{"compound": "Sn(AsO4)F", "space_group": "Pnma", "method": "DFT-r2SCAN", "electrons per atom (filled shells, Sn 5s)": 0.6, "band centre from the valence band top (filled shells, Sn 5s) [eV]": -7.43, "electrons per atom (filled shells, Sn 5p)": 0.8, "band centre from the valence band top (filled shells, Sn 5p) [eV]": -4.73, "electrons per atom (filled shells, As 4s)": 0.5, "band centre from the valence band top (filled shells, As 4s) [eV]": -8.52}
{"compound": "Sc3Rb3TeSe5", "space_group": "Cm, No. 8", "method": "DFT-PBEsol", "static permittivity": 15.6}
{"compound": "Au2Gd", "space_group": "I4/mmm, No. 139", "method": "DFT-r2SCAN", "absorption of a small sphere in water (400 to 700 nm) [μm²/μm³]": 18, "absorption of a small sphere in water (700 to 1350 nm) [μm²/μm³]": 6.7}
{"compound": "Al2Ag2Te3S", "space_group": "C2, No. 5", "system": "sulfur-on-aluminum antisite, growth conditions most conducive to defect formation", "method": "r2SCAN+rVV10 with HSE06 band edges", "remark": "further charges may be stable", "formation energy with Fermi level in mid gap [eV]": 2.10}
{"compound": "Bi2SnHf6", "space_group": "P-62m, No. 189", "method": "DFT-PBEsol", "energy of formation [eV/atom]": -0.20}
{"compound": "HfZrO4", "space_group": "I41md", "method": "DFT-r2SCAN", "hole mass (in the ab plane) [m_e]": 1.9, "hole mass (along c) [m_e]": 2.1}
{"compound": "dmitryivanovite (calcium monoaluminate)", "method": "DFT-r2SCAN", "density [g/cm³]": 3.00, "energy above competing phases [meV/atom]": 10, "cohesive energy [eV/atom]": 6.26, "experimental value": "density 2.98 g/cm³ (monoclinic, 298 K)"}
{"compound": "ThCu2Ge2", "space_group": "I4/mmm", "method": "DFT-r2SCAN", "states at the Fermi level per eV per atom of its element (Th 6d)": 0.46, "states at the Fermi level per eV per atom of its element (Th 5f)": 0.35, "states at the Fermi level per eV per atom of its element (Cu 3d)": 0.085, "states at the Fermi level per eV per atom of its element (Ge 4s)": 0.021, "states at the Fermi level per eV per atom of its element (Ge 4p)": 0.19}
{"compound": "Be3Li3As2P", "space_group": "P4/nmm, No. 129", "method": "DFT-HSE06", "theoretical least direct gap [eV]": 1.58}
{"compound": "RbSrVBr6", "space_group": "P-31c", "method": "r2SCAN+U+rVV10", "magnetisation [T]": 0.072}
{"compound": "AlGa5Rh6", "space_group": "Immm, No. 71", "method": "DFT-r2SCAN", "unscreened plasma energy of free electrons [eV]": 5.01, "least unscreened plasma energy over polarisations [eV]": 4.95, "lowest plasmon [eV]": 19.44, "sunlight absorbed by an opaque piece [%]": 48, "daylight through a 10 nm film [%]": 30, "width of hyperbolic range [eV]": 0.00}
{"compound": "bismuth oxysulphide", "space_group": "C2/c, No. 15", "method": "r2SCAN shifted to the HSE06 gap + spin-orbit coupling", "refractive index at 589 nm (along b)": 3.14, "refractive index at 589 nm (nearly perpendicular to the ab plane)": 3.52, "refractive index at 589 nm (at 3° from a)": 4.21}